DFT results

In2AsAl2P5 in I-4m2, #119 by optB86b-vdW → near-Fermi-level density of states (DOS, window half-width ≈ 0.2 eV) 0.104 states/eV per atom
Hf2IrPd in I4/mmm, #139 by vdW-DF-cx → near-Fermi-level density of states (DOS, window half-width ≈ 0.2 eV) 0.785 states/eV per atom, mean magnitude of the group velocity on the Fermi surface 4.905 10⁵ m/s